Within DFT (PBEsol), rhombohedral scandium titanium tungsten nitride Sc₄Ti₃WN₈ [R-3m, #166] is found to have a volume of the conventional unit cell (hexagonal axes, 48 atoms) of 485.8 Å³ and a volume per atom of 10.12 Å³.